Computed values

Within r2SCAN+rVV10, SiP2S6 (R3) is found to have a stiffness coefficient c15 of 1.9 GPa.
Within r2SCAN+rVV10, AgCN4H4 (P-1) is found to have a stiffness coefficient c44 of 7.3 GPa, a stiffness coefficient c55 of 9.5 GPa, a stiffness coefficient c66 of 16.9 GPa, a stiffness coefficient c14 of -0.5 GPa, a stiffness coefficient c15 of -5.9 GPa and a stiffness coefficient c16 of 1.2 GPa.